Simulation summary

- Sr3Mg2Al4 (C2/m): DFT (r2SCAN) ε_2 at 0.5 eV excluding the intraband (Drude) term 46, ε_2 at 0.75 eV excluding the intraband (Drude) term 36, ε_2 at 1 eV excluding the intraband (Drude) term 29, ε_2 at 1.25 eV excluding the intraband (Drude) term 24, ε_2 at 1.5 eV excluding the intraband (Drude) term 17, ε_2 at 2 eV excluding the intraband (Drude) term 18
- monoclinic Y6As2P3S (#12): DFT (r2SCAN) ε_2 at 3 eV excluding the intraband (Drude) term 8.6, ε_2 at 5 eV excluding the intraband (Drude) term 8.5
- hexagonal HfFe3B2 (#191): DFT (r2SCAN) ε_2 at 3 eV excluding the intraband (Drude) term 14, ε_2 at 5 eV excluding the intraband (Drude) term 8.7
- cubic ZrTaMoIr (#216): DFT (r2SCAN) ε_2 at 3 eV excluding the intraband (Drude) term 28, ε_2 at 5 eV excluding the intraband (Drude) term 14